DFT results

Compound & Space group & Case & Method & Remark & Result \\
\hline
LTT Pr$_2$NiO$_4$ & - & at 300 K & r²SCAN+U & - & κ$_{lat}$ 3.5 W/m·K; κ$_L$ (isotopically pure) 3.5 W/m·K; κ$_{ph}$ with boundary scattering for 100 nm grains 2.8 W/m·K; phonon thermal diffusivity 1.3 mm²/s; C$_V$/V 2.58 MJ/(m³ K); heat-capacity-weighted anharmonic linewidth-to-frequency ratio in percent 4.4 \\
CaMn(BO$_3$)$_2$ & R$\bar{3}$ & at 300 K & r²SCAN+U & - & κ$_{lat}$ 14 W/m·K; κ$_L$ (isotopically pure) 14 W/m·K; κ$_{ph}$ with boundary scattering for 100 nm grains 8.8 W/m·K; phonon thermal diffusivity 5.4 mm²/s; C$_V$/V 2.55 MJ/(m³ K); heat-capacity-weighted anharmonic linewidth-to-frequency ratio in percent 0.99 \\
Ca2CrN3 & P-1 & at 600 K & r2SCAN & - & κ$_L$,a 2.2 W/m·K; phonon thermal conductivity along b 3.2 W/m·K; lattice thermal conductivity along [001] 3.5 W/m·K \\
In$_5$GaS$_8$ & I$\bar{4}$ & at 300 K & r2SCAN & metallic, and in good metals electrons carry most of the heat; the lattice part leaves out scattering by electrons, so may be too high & κ$_L$,a 0.63 W/m·K; phonon thermal conductivity along b 0.63 W/m·K; lattice thermal conductivity along [001] 0.49 W/m·K \\
Ti$_5$Sn$_3$ & P6$_3$/mcm & at 300 K & r2SCAN & metallic, and in good metals electrons carry most of the heat; the lattice part leaves out scattering by electrons, so may be too high & κ$_{lat}$ 5.9 W/m·K; κ$_L$ (isotopically pure) 6.2 W/m·K; κ$_{ph}$ with boundary scattering for 100 nm grains 4.3 W/m·K; phonon thermal diffusivity 2.9 mm²/s; C$_V$/V 2.03 MJ/(m³ K); heat-capacity-weighted anharmonic linewidth-to-frequency ratio in percent 0.76 \\
CuNb2O6 & P-1 & at 300 K & r2SCAN & - & κ$_L$,a 9.5 W/m·K; phonon thermal conductivity along b 9.2 W/m·K; lattice thermal conductivity along [001] 6.5 W/m·K \\
wurtz-kesterite Ag$_2$ZnSiS$_4$ & - & at 300 K & r2SCAN & - & κ$_L$,a 0.64 W/m·K; phonon thermal conductivity along b 0.55 W/m·K; lattice thermal conductivity along [001] 0.62 W/m·K \\
cadmium(II) oxide & P3m1 & at 300 K & r2SCAN & - & κ$_L$,a 9.5 W/m·K; phonon thermal conductivity along b 9.5 W/m·K; lattice thermal conductivity along [001] 8.1 W/m·K \\
Hf$_5$Te$_4$ & I4/m & at 600 K & r2SCAN & metallic, and in good metals electrons carry most of the heat; by PBEsol, their part is 12 W/(m K) at 300 K; the lattice part leaves out scattering by electrons, so may be too high & κ$_{lat}$ 1.8 W/m·K; κ$_L$ (isotopically pure) 1.8 W/m·K; κ$_{ph}$ with boundary scattering for 100 nm grains 1.4 W/m·K; phonon thermal diffusivity 1.0 mm²/s; C$_V$/V 1.70 MJ/(m³ K); heat-capacity-weighted anharmonic linewidth-to-frequency ratio in percent 1.8 \\